Calculated properties

La6MgGa (space group I4/mmm)
functional: r²SCAN
remark: metallic, and in good metals electrons carry most of the heat
bulk-to-shear modulus ratio: 1.78
vl: 3.08 km/s
vt: 1.75 km/s
average sound velocity: 1.94 km/s
TD: 179 K
lower limit of lattice thermal conductivity: 0.35 W m⁻¹ K⁻¹